{"formula": "Ni3PdSi4", "sg": "Pmm2", "xc": "r2SCAN", "theoretical VBM–CBM gap [eV]": 0.00}
{"formula": "Co2SiO4", "sg": "Pnma", "case": "at 600 K", "xc": "r2SCAN+U", "lattice component of thermal conductivity (κl) [W/(m K)]": 3.1, "lattice thermal conductivity without isotope scattering [W/(m K)]": 3.2, "lattice thermal conductivity including grain-boundary scattering (100 nm grains) [W/(m K)]": 2.7, "lattice thermal diffusivity αL [mm²/s]": 0.89, "CV/V [MJ/(m³ K)]": 3.52, "heat-capacity-weighted anharmonic linewidth-to-frequency ratio in percent": 4.5}